formula; space group; theory; result
ZrMn2C2; P-3m1; DFT-r2SCAN; "unit cell volume 54.40 Å³; number of atoms in the cell 5"
monoclinic ScMgSbO5; Cc, #9; r2SCAN+rVV10; "unit cell volume (32 atoms) 371.8 Å³; volume per atom 11.62 Å³"
hexagonal In6Ag3Sr2; P-62m, #189; DFT-PBEsol; unit cell volume (Z = 1) 281.6 Å³
monoclinic Pt3PdTe4; C2/m, #12; DFT-PBEsol; unit cell volume (16 atoms) 340.8 Å³